We ran SevenNet-l3i5+D3(BJ) (machine-learned potential) on CdHg4Te5 (Imm2) and found that its cell volume V is 701.6 Å³ and its number of atoms in the cell is 20. When Zn2SeO (P-4m2) is calculated with HSE06, the conventional cell volume (Z = 2) is 133.1 Å³. When CdI$_4$La$_2$S$_2$ (R-3m) is calculated with r²SCAN+rVV10, the unit cell volume (hexagonal axes, Z = 3) is 971.2 Å³. We ran PBEsol on B$_2$LaMo$_2$N (I4/mmm) and found that its volume of the conventional unit cell (12 atoms) is 159.5 Å³. When caesium cobaltinitrite (Fm-3) is calculated with r²SCAN+U, the volume of the conventional unit cell (Z = 4) is 1413 Å³. When Mg2ZnO3 (Immm) is calculated with PBE, the cell volume V is 117.5 Å³, the number of formula units Z is 2 and the volume per atom is 9.790 Å³. When Al$_{16}$Bi$_8$SSe$_{31}$ (P1) is calculated with HSEsol, the conventional cell volume is 1489 Å³ and the number of formula units Z is 1. When anti-Th3P4-type Bi$_3$Pr$_4$ is calculated with r²SCAN+rVV10, the unit cell volume (28 atoms) is 920.1 Å³. When AlN$_4$Sc$_2$Y (C2/m) is calculated with LDA, the conventional cell volume is 177.4 Å³ and the number of atoms in the cell is 16. We ran HSEsol on BBeGaS$_4$ (I-4) and found that its cell volume (Z = 2) is 231.0 Å³. We ran PBE on Cl$_4$CuFe (P-42c) and found that its volume of the unit cell (12 atoms) is 326.8 Å³ and its volume per atom is 27.23 Å³. We ran PBEsol on Au$_2$BrCs$_2$I$_5$ (Fmm2) (remark: doubtful) and found that its conventional cell volume is 1532 Å³, its number of atoms in the cell is 40 and its volume per atom is 38.29 Å³. We ran SevenNet-l3i5 (machine-learned potential) on manganese bismuthide (P6$_3$/mmc) and found that its unit-cell volume is 93.23 Å³ and its number of atoms in the cell is 4. We ran HISS on AgSn (Cmcm) and found that its conventional cell volume (Z = 4) is 176.5 Å³. When manganese mononitride (Fm-3m) is calculated with MACE-MPA-0 (machine-learned potential) (remark: not the ground state), the unit-cell volume (Z = 4) is 72.74 Å³. We ran r2SCAN on HfMoSi$_4$W$_2$ (Pmmm) and found that its cell volume is 119.8 Å³ and its number of formula units Z is 1.